First-principles data

We ran r2SCAN with HSE06 band edges on a Nb substitutional on Ti (Nb_Ti) in alpha-Y₂TiO₅ and found that its ZPL energy for hole capture by the 0 charge state is 4.17 eV, its Franck–Condon shift for hole capture at charge 0 is 0.86 eV, its mean phonon energy ħω for hole capture at q = 0 is 79 meV, its lower bound on the Huang–Rhys factor S for hole capture in charge state 0 is 10.8 and its emission peak energy for radiative hole capture in charge state 0 is 3.32 eV.